Simulation summary

Ta-Fe-Os-Al compound Ta3Fe4Os2Al3 in I4/mmm
functional: r2SCAN meta-GGA
density: 12.67 g/cm³
energy above competing phases: 18 meV/atom
cohesive energy: 6.19 eV/atom

sodium magnesium fluoride Na2MgF4 in Pbca
functional: r2SCAN+rVV10
density: 2.90 g/cm³
cohesive energy: 4.45 eV/atom

calcium palladium hydride Ca2PdH5 in Immm
functional: r2SCAN+rVV10
density: 3.66 g/cm³
energy above competing phases: 11 meV/atom
cohesive energy: 3.19 eV/atom
states at Fermi level: 0.08 per eV per atom

potassium aluminum tantalum sulfide K2AlTaS5 in P-1
functional: r2SCAN+rVV10
density: 3.18 g/cm³
cohesive energy: 4.57 eV/atom

Cl5O3PS in R3
functional: r2SCAN+D4
density: 2.00 g/cm³
energy above competing phases: 85 meV/atom

AsNi6Si2 in P-62m
functional: r2SCAN meta-GGA
density: 8.00 g/cm³
cohesive energy: 4.86 eV/atom
states at Fermi level: 0.28 per eV per atom

NiAs-type MgTe in P6_3/mmc
functional: r2SCAN meta-GGA
density: 4.79 g/cm³
cohesive energy: 2.99 eV/atom
observed: MgTe (phase not stated): cohesive energy 571 kJ/mol (heats of formation); MgTe (wurtzite, P63mc): density 3.86 g/cm³ (calculated density)

rubidium tantalum arsenide RbTaAs2 in R-3m
functional: r2SCAN meta-GGA
density: 6.97 g/cm³
energy above competing phases: 112 meV/atom
cohesive energy: 4.10 eV/atom
states at Fermi level: 0.25 per eV per atom

Yb2CdPb in P4/mmm
functional: r2SCAN meta-GGA
density: 10.14 g/cm³
energy above competing phases: 20 meV/atom
cohesive energy: 2.55 eV/atom
states at Fermi level: 0.53 per eV per atom

LiNiO2 in I41/amd
functional: r2SCAN+U
density: 4.92 g/cm³
energy above competing phases: 30 meV/atom
states at Fermi level: 0.15 per eV per atom
observed: LiNiO2 (layered, R-3m): density 4.7 g/cm³

barium hafnium niobium oxide Ba2HfNbO6 in Fm-3m
functional: r2SCAN meta-GGA
density: 7.53 g/cm³
energy above competing phases: 34 meV/atom
cohesive energy: 6.74 eV/atom
states at Fermi level: 0.24 per eV per atom

B2Ir5SiZn2 in P4/mbm
functional: r2SCAN meta-GGA
density: 15.30 g/cm³
energy above competing phases: 18 meV/atom
cohesive energy: 5.96 eV/atom
states at Fermi level: 0.12 per eV per atom

NSeTa in Pmmn
functional: r2SCAN meta-GGA
density: 7.81 g/cm³
energy above competing phases: -13 meV/atom

C2Cl3NS2 in P-1
functional: r2SCAN+D4
density: 2.16 g/cm³
energy above competing phases: 151 meV/atom

InU2Se6 in Immm
functional: r2SCAN meta-GGA
density: 7.16 g/cm³
cohesive energy: 4.30 eV/atom
states at Fermi level: 0.13 per eV per atom

Fe2NiBe3 in P63/mmc
functional: r2SCAN meta-GGA
density: 5.85 g/cm³
cohesive energy: 4.42 eV/atom
states at Fermi level: 0.548 per eV per atom